LuYIn2 (Fm-3m); r2SCAN meta-GGA; unit cell volume: 409.4 Å³; number of formula units Z: 4
CaNd₂Ta₂N₆ (I4/mmm); r2SCAN meta-GGA; unit cell volume (Z = 2): 318.3 Å³